Simulation summary

According to HSE, monoclinic Ba4Ti4Ge5O22 in C2/m has a unit cell volume of 933.1 Å³ and a number of atoms in the cell of 70.
According to r²SCAN, rhombohedral CsRb2Bi2Nb3O12 in R-3m has a cell volume V (hexagonal axes, 60 atoms) of 1184 Å³.
At the r²SCAN level, Mg4RhPt6Si6 in Im-3m shows a volume of the unit cell of 513.4 Å³ and a number of atoms in the cell of 34.
At the PBE+U level, K2CdFeF6 in P4/mmm shows a volume of the conventional unit cell (10 atoms) of 163.7 Å³ and a volume per atom of 16.37 Å³.